crystal	symmetry	system	theory	remark	result
a-Hf0.65Ba0.35O1.65	-	-	r2SCAN+rVV10	a learned potential made the glass	mean Born charge (Ba) 2.79 e; mean Born charge (Hf) 4.64 e; mean Born charge (O) -2.42 e
monoclinic RbSnPS4	P2_1/m	-	r2SCAN+rVV10	-	distance to the next valence band 0.16 eV
cubic lithium rubidium sulphate	F-43m	-	PBEsol	doubtful	hole mass (harmonic mean over directions) 2.612 m_e
orthorhombic Au2CuAl	Cmmm	-	PBEsol	doubtful: it relaxed to a cell whose proportions differ from the given one's by over 8%	lowest optical phonon at the zone centre (negative if imaginary) 53.28 cm⁻¹
GaAl2As3	P3m1	-	r2SCAN	-	lowest optical phonon at the zone centre (negative if imaginary) 66.51 cm⁻¹; mean lattice thermal conductivity at 300 K 46.95 W/(m K); lattice thermal conductivity across the c axis at 300 K 51.10 W/(m K); lattice thermal conductivity along the c axis at 300 K 38.65 W/(m K); mean lattice thermal conductivity at 300 K with a single isotope of each element 47.58 W/(m K)
orthorhombic BaSrMnS3	Pnma	at 600 K	r2SCAN+rVV10	-	frequency below which heat is carried (50%) 47 cm-1; frequency below which heat is carried (90%) 117 cm-1
rhombohedral Fe3CuSb12	R-3	-	r2SCAN	-	states at Fermi level with spin-orbit coupling 0.02 per eV per atom
monoclinic BaNi3FeO8	C2/m	-	r2SCAN+U	-	electron density of states mass 5.1 m_e; effective density of conduction states at 300 K 2.9e+20 per cm³; distance to the next conduction band of its spin 0.00 eV; hole mass 3.2 m_e; hole density of states mass 5.9 m_e; effective density of valence states at 300 K 3.6e+20 per cm³
monoclinic FePdCu	C2/m	-	r2SCAN + spin-orbit coupling	-	orbital moments (spins along b, Cu) 0.005 μB
hexagonal MnPtGe	P-6m2	-	r2SCAN	-	site moments (Mn) 4.05 μB; site moments (Pt) 0.09 μB; site moments (Ge) -0.09 μB
LiScO2	I41/amd	at 300 K	r2SCAN	-	frequency below which heat is carried (50%) 88 cm-1; frequency below which heat is carried (90%) 375 cm-1
monoclinic LaYO2Se	P2_1/m	conduction electrons	r2SCAN + spin-orbit coupling	-	Seebeck coefficient at 900 K (doping 1e+18 per cm³) -709 μV/K; Seebeck coefficient at 900 K (doping 1e+19 per cm³) -511 μV/K; Seebeck coefficient at 900 K (doping 1e+20 per cm³) -316 μV/K; Seebeck coefficient at 900 K (doping 1e+21 per cm³) -142 μV/K
Cs2SiO2(OH)2	P-1	-	r2SCAN	-	mean Bader basin volume (Cs) 35.0 Å³; mean Bader basin volume (H) 1.8 Å³; mean Bader basin volume (Si) 3.0 Å³; mean Bader basin volume (O) 18.5 Å³
monoclinic EuSbO4	P2_1/c	-	r2SCAN	without LO-TO splitting	highest zone-center phonon frequency 766 cm-1
amorphous Si50Li23Al15Sr12 oxide	-	-	r2SCAN+rVV10	a learned potential made the glass	density 2.76 g/cm³
monoclinic CsIn2VCl6	P2_1/c	-	r2SCAN+U+rVV10	-	site moments (V) 1.81 μB
FeSi-type ruthenium monosilicide	-	+1% uniaxial strain along [110]	r2SCAN	without LO-TO splitting	highest zone-center phonon frequency 448 cm-1
CaSc2TiO6	R3	(11-20) surface, ending in O over O and O, from the bulk band edges	HSE06	-	surface electron affinity 2.37 eV
tetragonal ordered AlSb0.5As0.5	P-4m2	Va_Sb center	HSE06	further charges may be stable	transition level above valence band (+3/+1) 0.05 eV; transition level below conduction band (+3/+1) 1.33 eV; transition level above valence band (+1/-1) 0.64 eV; transition level below conduction band (+1/-1) 0.74 eV
tetragonal LiTl2SbSe4	I-4	-	r2SCAN+rVV10 shifted to the HSE06 gap	-	calculated onset above band gap 0.15 eV; onset of direct absorption at 10 per μm 2.26 eV; direct absorption at 589 nm 4.1 per μm; efficiency of an ideal solar cell 0.5 μm thick by direct absorption 20.9 %
tetragonal Zr4RuCu	P4/mmm	-	SevenNet-0 (machine-learned potential)	-	volume 19.7 Å³/atom
hexagonal Sc6RhTe2	P-62m	-	r2SCAN	-	mean Bader charge (Sc) 1.23 e; mean Bader charge (Rh) -3.52 e; mean Bader charge (Te) -1.92 e
rhombohedral MgPbSe2	R3m	-	LDA	-	hole mass (harmonic mean over directions) 0.376 m_e
cubic ThNiSn	F-43m	-	r2SCAN	-	energy above hull 0.0 meV/atom; cohesive energy 5.35 eV/atom; density 9.63 g/cm³; formation energy with spin-orbit coupling -0.739 eV/atom
rhombohedral Ti2FeNiSb2	R3m	-	r2SCAN	-	nearest neighbours (Ti–Fe) 2.39 Å; nearest neighbours (Fe–Sb) 2.52 Å; nearest neighbours (Ni–Sb) 2.55 Å
La2Zn2SbAsO2	P4mm	(100) surface, ending in LaZnAsO over LaZnSbO, from the bulk band edges	HSE06	-	surface electron affinity 2.49 eV
orthorhombic Lu2YC	Immm	-	r2SCAN+D4	-	shear modulus 45 GPa; Young's modulus 109 GPa
tetragonal SrNi2As2	I4/mmm	-	r2SCAN	-	elastic constant (C11) 164 GPa; elastic constant (C12) 31.3 GPa; elastic constant (C13) 53.1 GPa; elastic constant (C33) 59.0 GPa; elastic constant (C44) 38.6 GPa; elastic constant (C66) 26.5 GPa
triclinic SnVO(PO4)	P-1	-	r2SCAN+U	-	largest atomic moment 1.53 μB; magnetisation 0.00 T; lead of parallel spins over the best other order -1 meV per magnetic atom
orthorhombic Mg2PdBi	Pmma	-	r2SCAN	-	electrons per atom (filled shells, Pd 4d) 9.7; band centre from the Fermi level (filled shells, Pd 4d) -3.25 eV; electrons per atom (filled shells, Bi 6s) 1.9; band centre from the Fermi level (filled shells, Bi 6s) -10.84 eV; electrons per atom (filled shells, Bi 6p) 3.7; band centre from the Fermi level (filled shells, Bi 6p) -2.47 eV
cubic gallium(III) antimonide	-	Ga_Sb center	HSE06	shallow levels aren't counted	lowest stable charge -2 e
wurtzite aluminium nitride	-	C_N-Ca_Al associate	HSE06	C_N–Ca_Al(+4) may not be converged; shallow levels aren't counted	highest stable charge 4 e